Simulation summary

## Co4CuNi15 (P4/mmm, tetragonal)
r2SCAN results
volume per atom: 10.6 Å3/atom